According to r²SCAN+rVV10, beta-molybdenum monoboride has a unit cell volume (Z = 4) of 82.22 Å³ and a volume per atom of 10.28 Å³.
At the r2SCAN meta-GGA level, Al3SbAs2 (Cmcm) shows a unit cell volume of 476.7 Å³ and a number of atoms in the cell of 24.
According to MACE-MPA-0+D3(BJ) (machine-learned potential), Y3NbO7 (Pnma) has a unit cell volume (44 atoms) of 590.4 Å³.
According to r2SCAN meta-GGA, SrPbWO6 (P312) has a unit cell volume of 136.5 Å³ and a number of formula units Z of 1.
At the r2SCAN meta-GGA level, Ni2CoGa (P4/mmm) shows a unit cell volume of 45.32 Å³ and a number of atoms in the cell of 4.
At the r²SCAN+rVV10 level, C10H10N4 (P-1) shows a unit cell volume (Z = 1) of 212.6 Å³.
At the DFT-LDA level, zircon-type hafnium silicate shows a unit cell volume of 251.3 Å³ and a number of formula units Z of 4.
At the r²SCAN+rVV10 level, MgIn4ON4 (Cmc21) shows a unit cell volume (40 atoms) of 592.8 Å³ and a volume per atom of 14.82 Å³.